Simulation summary

MACE-MPA-0 (machine-learned potential) run on Zr2SnTiO8 in I-42m finished: volume of the unit cell = 274.1 Å³, number of atoms in the cell = 24, volume per atom = 11.42 Å³
HSE06+D3 run on tetragonal diiron boride finished: cell volume V (Z = 4) = 109.3 Å³
PET-OMAD-S (machine-learned potential) run on IrCu in R-3m finished: cell volume V (hexagonal axes) = 77.58 Å³, number of formula units Z = 3
HSE06 run on Mn2GaSi in P4/mmm (remark: doubtful) finished: conventional cell volume (Z = 1) = 62.86 Å³, volume per atom = 15.71 Å³
EAM (force field) run on Fe2CoNi in Pmmm finished: unit cell volume = 45.48 Å³, number of atoms in the cell = 4
PET-OMat-S (machine-learned potential) run on Pt6ZnGa in Cmmm finished: volume of the conventional unit cell = 245.7 Å³, number of formula units Z = 2, volume per atom = 15.36 Å³
PET-OMat-S (machine-learned potential) run on Li5Zn2 in R-3m finished: unit cell volume (hexagonal axes) = 337.2 Å³, number of atoms in the cell = 21
HSE06 run on CsGaTe2 in Ama2 (remark: doubtful: two programs disagree under PBEsol) finished: unit-cell volume (16 atoms) = 774.3 Å³
SevenNet-l3i5 (machine-learned potential) run on InGa2N3 in I-4m2 finished: unit cell volume = 157.8 Å³, number of atoms in the cell = 12
MACE-MPA-0 (machine-learned potential) run on Mo2CoS4 in C2/m finished: volume of the unit cell (14 atoms) = 214.2 Å³, volume per atom = 15.30 Å³
vdW-DF3-opt2 run on Na4Bi3 in Immm finished: unit cell volume (14 atoms) = 395.2 Å³
TPSS run on ZrTa4W3C8 in R3m finished: volume of the unit cell (hexagonal axes) = 531.8 Å³, number of atoms in the cell = 48
r2SCAN run on CrPt5 in Cmmm finished: volume of the unit cell = 179.8 Å³, number of atoms in the cell = 12, volume per atom = 14.98 Å³
MACE-MPA-0 (machine-learned potential) run on ordered Rb0.5K0.5PbI3 in P4/mmm finished: conventional cell volume (10 atoms) = 521.0 Å³
PBE run on hexagonal tungsten carbide finished: unit cell volume (Z = 1) = 21.06 Å³
HSE06 run on Li2TlAsS4 in I-42m finished: unit cell volume (16 atoms) = 366.0 Å³
PBEsol run on Cu3Ag2Zn in Cmmm finished: unit-cell volume (24 atoms) = 325.0 Å³
PET-MAD-S 1.6 (machine-learned potential) run on ordered NaSn0.5Ge0.5F2Br in Pm finished: cell volume (10 atoms) = 201.5 Å³, volume per atom = 20.15 Å³
r2SCAN run on LuInTeSe in Cm finished: unit cell volume (Z = 6) = 760.3 Å³
HSE06 run on SnGeO3 in R-3 finished: unit cell volume (hexagonal axes, 30 atoms) = 485.1 Å³
PBEsol run on Gd2Ni8GaGe in Immm finished: unit-cell volume = 327.5 Å³, number of atoms in the cell = 24
r2SCAN run on Cu2C3S3 in P-1 finished: cell volume (Z = 2) = 235.7 Å³
HSE06 run on GaAl2In2BP6 in Cm finished: cell volume = 486.9 Å³, number of formula units Z = 2
r2SCAN+rVV10 run on B20 CoSi in P213 finished: volume of the conventional unit cell = 83.72 Å³, number of atoms in the cell = 8, volume per atom = 10.46 Å³